Crystal & Space group & Case & Method & Remark & Net moment [μB/atom] & experiment \\
\hline
(100)-oriented Hf$_2$Co$_2$Au surface & No. 127 & 3.5 Å thick film & HLE17 & - & 0.2 & - \\
CrAl$_4$ & No. 229 & - & DFT (r2SCAN) & - & 0.0 & - \\
ZnAl$_3$GeN$_5$ & No. 20 & - & DFT (r2SCAN) & - & 0.0 & - \\
ZnGeTe$_2$ & No. 122 & - & r²SCANh & - & 0.0 & - \\
La6Cu6O17 & P312 & - & DFT (r2SCAN) & - & 0.0 & - \\
GdAg$_2$ & No. 139 & - & AM05 & in its own antiferromagnetic order & 0.0 & - \\
TiNb$_3$Mn$_8$ & No. 8 & - & DFT (r2SCAN) & - & 0.4 & - \\
VNiIrPt & No. 47 & - & r²SCAN+rVV10 & - & 0.3 & - \\
Rb$_3$TiCl$_6$ & No. 2 & - & r²SCAN+U+rVV10 & - & 0.1 & - \\
Rb3Ag2SrF9 & C2/m & - & DFT (r2SCAN) & - & 0.0 & - \\
NaReCl$_6$ & No. 12 & - & r²SCAN+rVV10 & - & 0.0 & - \\
Cu3Au-type CrPt$_3$ & - & - & DFT-PBEsol & - & 0.7 & saturation moment per atom = 0.545 μB (Cu3Au type, 0 K, ordered state) \\
Rb$_7$Ag$_8$F$_{24}$ & No. 221 & - & DFT (r2SCAN) & - & 0.0 & - \\
Ce$_3$Co$_{11}$B$_4$ & No. 191 & - & DFT (r2SCAN) & - & 0.4 & saturation moment per atom = 0.271 μB (20 K, neutron diffraction) \\
Sr3TiVO7 & I4mm & - & r²SCAN+U & - & 0.0 & - \\
Zr$_3$VO & No. 63 & ↑↓↑↓ spin stacking of (001) planes & DFT-PBEsol & - & 0.0 & - \\